## AlSiCN (Pmn21), (010) surface
r2SCAN results
surface energy: 2.34 J/m²

## CuGeAsS (11-20) surface (R3m, No. 160), 9.6-Å-thick slab
LDA results
surface electron affinity: 4.84 eV

## SrVO2(SeO3)F (Pbca, No. 61), Mo_V
r²SCAN with HSE06 band edges results
emission width at 300 K (hole capture at charge 0): 0.70 eV

## Pt3Zn (Cmmm, No. 65)
r2SCAN results
interband ε2 (3 eV): 12
interband ε2 (5 eV): 5.8

## AgAl11O17 (Cmcm, No. 63)
r2SCAN results
field gradient Vzz (Ag): 7.42 ×10²¹ V/m²
field gradient's asymmetry (Ag): 0.47

## CaF2-type PtAl2
OFR2 results
density of states within about 0.2 eV of the Fermi level: 0.395 states/eV per atom
mean Fermi velocity: 9.892 10⁵ m/s

## Al3B2As5 (Imm2, No. 44)
MS0 results
energy of formation: -0.28 eV per atom

## MgTiIrAl (1 0 0) surface (F-43m, No. 216), half a plane of TiAl termination above MgIr, from the bulk band edges
r2SCAN results
surface ionization energy: 3.89 eV

## BaSm2PtO5 (P4/mbm), (101) surface, ending in Sm over 2 O
r2SCAN results
surface energy: 1.34 J/m²

## amorphous Si69La21Al10 oxide
r²SCAN+rVV10 results
remark: a learned potential made the glass
electronic dielectric constant: 2.69
static dielectric constant: 8.38

## KTl3V2Cl9 (C2/m, No. 12)
r²SCAN+U+rVV10 results
energy above hull: 60 meV/atom
density: 4.28 g/cm³
formation energy with spin-orbit coupling: -1.417 eV/atom

## Ag3BiS3 (R3c)
r2SCAN results
remark: signs depend on the cell's orientation
piezoelectric strain coefficient (d15): -24.4 pC/N
piezoelectric strain coefficient (d22): -15.4 pC/N
piezoelectric strain coefficient (d31): 10.2 pC/N
piezoelectric strain coefficient (d33): -43.1 pC/N

## LiCaBi (Pnma, No. 62)
HSE06 results
calculated band gap: 1.09 eV

## C13H16ClNOS (P-1, No. 2)
r²SCAN+rVV10 results
calculated least direct gap: 3.49 eV

## Ga2SbAs (Imm2)
PBEsol results
remark: doubtful: a label or description may not fit the structure that was computed
calculated band gap: 0.00 eV
measured: GaAs0.5Sb0.5 (alloy, F-43m): band gap 0.81 eV

## Cu2ScAlO4 (R-3m, No. 166), superlattice with a 2 + 2 repeat
r2SCAN results
volume: 11.4 Å³ per atom